Simulation summary

At the DFT-PBEsol level, NbMnIrAl [F-43m] shows a lowest Γ-point phonon frequency excluding acoustic modes (imaginary reported as negative) of 198.1 1/cm.
According to MEAM (force field), FeSi-type AlPd ((001)-plane biaxial strain: +2%, cell clamped out of plane) has a lowest Γ-point phonon frequency excluding acoustic modes (imaginary reported as negative) of 82.90 1/cm.